At the HSE06 with spin-orbit coupling where it matters, at 300 K level, stannite CuZn2GaSe4 (space group I-42m) shows an n-type DOS effective mass m_d* at the HSE06 level of 0.13 m_0.